DFT (r2SCAN) run on Sr3CuNb2O9 (C2/m) finished: elastic constant (C44) = 59.1 GPa, elastic constant (C55) = 58.6 GPa, elastic constant (C66) = 71.2 GPa, elastic constant (C15) = 18.9 GPa, elastic constant (C25) = 11.3 GPa, elastic constant (C35) = 32.3 GPa
DFT (LDA) run on rhombohedral As2 Bi1 Sb1 (R3m, #160), uniaxially strained by -0.5% along [1-100] finished: volume = 26.6 Å³/atom
DFT (r2SCAN) run on tetragonal intermetallic ScTiAu4 (210) surface (P4/mmm, #123) finished: work function = 4.13 eV
DFT (r2SCAN) run on tetragonal calcium nickel rhodium arsenide (Ca2Ni4RhAs3) (P-4m2, #115) finished: net moment = 0.00 μB/atom
r2SCAN+rVV10 run on tetragonal intermetallic BaAgBi2 (P4/nmm, #129) finished: reflectance (450 nm) = 33 %, reflectance (550 nm) = 17 %, reflectance (633 nm) = 50 %, reflectance (650 nm) = 56 %
DFT (r2SCAN) run on antiperovskite Ti3AlN (111) surface, top layer N, then Ti3Al finished: work function = 4.92 eV
r2SCAN+rVV10 run on triclinic C2H9B3Cl2N4 (P-1, #2) finished: energy above hull = 137 meV/atom, cohesive energy = 4.50 eV/atom, density = 1.52 g/cm³
r2SCAN+rVV10 run on SrAuSb (P63/mmc) finished: states at Fermi level with spin-orbit coupling = 0.03 per eV per atom
DFT (r2SCAN) run on orthorhombic ordered Hg0.25Zn0.75O (Pmn21, #31) (remark: without LO-TO splitting) finished: top optical phonon = 541 cm-1
DFT (r2SCAN) run on orthorhombic terbium rhenium boride (Tb2ReB6) (Pbam, #55) finished: shear modulus = 190 GPa, Young's modulus = 440 GPa, Poisson ratio = 0.16, density = 9.61 g/cm³, hydrostatic bulk modulus = 213 GPa, universal anisotropy index = 0.05
DFT (r2SCAN) run on rhombohedral magnesium cobalt chromium sulfide (Mg2CoCr3S8) (R-3m, #166) finished: shear modulus = 37 GPa, Young's modulus = 98 GPa
r2SCAN+rVV10 run on tetragonal barium bismuth oxide (Ba4Bi2O) (I4mm, #107), (103) face, top layer Ba, then O, from the bulk band edges finished: surface ionization energy = 2.97 eV
DFT (r2SCAN) run on orthorhombic intermetallic LaYPtGa (Amm2, #38) finished: field gradient Vzz (Ga) = -1.16 ×10²¹ V/m², field gradient's asymmetry (Ga) = 0.67, quadrupole coupling size (Ga) = 4.79 MHz, highest NQR line (Ga) = 2.57 MHz
DFT (r2SCAN) run on orthorhombic Al1 B4 P3 Sb2 (Imm2, #44) finished: energy of formation = 0.01 eV/atom
DFT (r2SCAN) run on orthorhombic barium gadolinium oxide (BaGd2O4) (Pnma, #62) finished: shear modulus = 57 GPa, Young's modulus = 148 GPa
HSE06 + SOC run on Ba4VN4 (P-1) finished: undoped conductivity over relaxation time (best conducting, 300 K) = 0.0064 ×10¹⁸ per Ω m s, undoped conductivity over relaxation time (best conducting, 600 K) = 0.54 ×10¹⁸ per Ω m s, undoped conductivity over relaxation time (best conducting, 900 K) = 2.7 ×10¹⁸ per Ω m s, undoped conductivity over relaxation time (second, 300 K) = 0.0019 ×10¹⁸ per Ω m s, undoped conductivity over relaxation time (second, 600 K) = 0.15 ×10¹⁸ per Ω m s, undoped conductivity over relaxation time (second, 900 K) = 0.79 ×10¹⁸ per Ω m s
r2SCAN+U run on triclinic Ge1 O6 V2 (P-1, #2) finished: effective density of valence states at 300 K = 2.3e+20 per cm³, distance to the next valence band of its spin = 0.33 eV, distance to the valence top of the other spin = 1.35 eV
r2SCAN+rVV10 run on Ni5GeTe2 (I4/mmm) finished: electrons per atom (filled shells, Ni 3d) = 8.9, band centre from the Fermi level (filled shells, Ni 3d) = -2.27 eV, electrons per atom (filled shells, Ge 4s) = 1.5, band centre from the Fermi level (filled shells, Ge 4s) = -10.26 eV, electrons per atom (filled shells, Ge 4p) = 3.2, band centre from the Fermi level (filled shells, Ge 4p) = -5.09 eV
DFT (r2SCAN) run on hexagonal intermetallic YbAu2 (P6/mmm, #191) finished: density of states within about 0.2 eV of the Fermi level = 0.247 states/eV per atom, mean Fermi velocity = 9.870 10⁵ m/s, shear modulus (Hill average) = 14.71 GPa, Young's modulus (Hill average) = 41.51 GPa, elastic constant C11 = 148.4 GPa, elastic constant C12 = 137.8 GPa
r2SCAN + SOC run on triclinic Ba1 O9 Si3 Sr2 (P-1, #2), free carriers (electrons) finished: Seebeck coefficient at 600 K (doping 1e+18 per cm³) = -481 μV/K, Seebeck coefficient at 600 K (doping 1e+19 per cm³) = -286 μV/K, Seebeck coefficient at 600 K (doping 1e+20 per cm³) = -115 μV/K
DFT (r2SCAN) run on tetragonal intermetallic Nb5Ga3 (101) surface (I4/mcm, #140), top layer Nb, then Ga finished: tensile surface stress averaged over directions = 0.9 N/m
DFT (PBEsol) run on CaAl2Sb2 (R-3m) finished: lowest optical phonon at the zone centre (negative if imaginary) = 66.17 cm⁻¹
r2SCAN+rVV10 run on non-crystalline Ta2O5-ZrO2 (molar ratio 40.8:59.2) (remark: a learned potential made the glass; this method failed its lab check; its conductivities tend to be low) finished: Allen-Feldman thermal conductivity at 300 K = 0.819 W/(m K), thermal diffusivity at 300 K = 0.347 mm²/s
hybrid DFT (HSE06) run on monoclinic ordered Sr0.2Ca0.8O (C2/m, #12), nitrogen-on-oxygen substitution, crystallographic site 2c, frac. coords. [0, 0, 0.5] finished: transition level above valence band (+2/+1) = 0.75 eV, transition level below conduction band (+2/+1) = 4.41 eV, transition level above valence band (+1/0) = 1.07 eV, transition level below conduction band (+1/0) = 4.09 eV, transition level above valence band (0/-1) = 2.42 eV, transition level below conduction band (0/-1) = 2.74 eV
r2SCAN+rVV10 run on orthorhombic lanthanum gallium selenide (La2GaSe) (Cmcm, #63) finished: energy of formation = -1.47 eV/atom
DFT (r2SCAN) run on Cu2(PO4)(OH) (P21/c), at 300 K finished: lattice thermal conductivity (b) = 0.91 W/(m K)
r2SCAN+U run on tetragonal Cr1 Ga1 O6 Te1 (P42nm, #102) finished: bulk modulus = 218 GPa
r2SCAN+rVV10 run on monoclinic C7H3N4I (P21, #4) finished: nearest neighbours (C–H) = 1.08 Å, nearest neighbours (C–N) = 1.16 Å, nearest neighbours (N–N) = 1.30 Å, nearest neighbours (C–I) = 2.07 Å
DFT (r2SCAN) run on monoclinic S2 Sb1 Sn1 Y4 (P2/m, #10), -1.6% (010) biaxial strain finished: longest distance from S to its first shell of neighbours = 2.893 Å, strain normal to the (010) plane = 1.233 %
DFT (r2SCAN) run on orthorhombic caesium difluorophosphate (Pnma, #62) finished: highest phonon frequency = 1360 cm-1, highest longitudinal phonon frequency at gamma = 1360 cm-1, mean phonon frequency = 381 cm-1, Debye temperature of the mean phonon frequency = 731 K, widest phonon gap = 280 cm-1, zero point energy = 70.9 meV/atom
DFT (r2SCAN) run on rhombohedral intermetallic Sc3Pd2Al7 (R-3m, #166) finished: elastic constant (C11) = 196 GPa, elastic constant (C12) = 56.6 GPa, elastic constant (C13) = 60.9 GPa, elastic constant (C33) = 230 GPa, elastic constant (C44) = 67.5 GPa, elastic constant (C14) = -4.0 GPa
DFT (PBEsol) run on Sb3Se3O (P63/m) finished: volume = 25.6 Å³/atom